{"compound": "CoPtGa2O6", "space_group": "Ibca", "method": "r2SCAN+U", "crystal density [g/cc]": 7.79, "decomposition energy (negative if stable) [meV atom⁻¹]": 26}
{"compound": "PuBr3-type AmBr3", "method": "r2SCAN+rVV10", "total DOS at the Fermi energy calculated with SOC [per eV per atom]": 0.52}
{"compound": "Sn2CdBaTe4", "space_group": "P2/m", "method": "DFT (r2SCAN)", "crystal density [g/cc]": 6.011, "average nearest-neighbour interatomic distance [angstrom]": 3.194, "cell parameter a [angstrom]": 7.971, "unit-cell parameter b [angstrom]": 4.591, "c-axis lattice parameter [angstrom]": 7.983, "angle between the a and c axes of the conventional cell [deg]": 109.4}
{"compound": "Sn4Ni2Co", "space_group": "C2/m", "method": "linear response in LDA", "Stoner factor (maximum value)": 0.69}
{"compound": "κ-Co3AlC", "space_group": "Pm-3m", "method": "DFT (r2SCAN)", "magnetic moment per atom [μB/atom]": 0.57}
{"compound": "Ga2RhCr", "space_group": "Fm-3m", "method": "DFT (r2SCAN)", "volume magnetization μ0M [T]": 0.70, "spin polarization at EF [%]": 75}
{"compound": "(10-12) GaZr4C3 surface", "space_group": "P63/mmc", "system": "outermost layer half a plane of Zr, subsurface C, Ga, half a plane of Zr, ZrC, half a plane of Zr, Zr, 2 C, C, Ga, Zr, half a plane of Zr and ZrC", "method": "DFT (r2SCAN)", "direction-averaged surface stress (tensile positive) [N/m]": 2.4}
{"compound": "NpRb2I2Cl4", "space_group": "C2/m", "method": "r2SCAN+rVV10 shifted to the HSE06 gap", "refractive index extrapolated to infinite wavelength": 1.80, "high-frequency dielectric constant": 3.23, "refractive index at 589 nm": 1.85, "birefringence Δn at long wavelengths": 0.094, "double refraction for 589 nm light": 0.122, "reciprocal dispersive power": 20}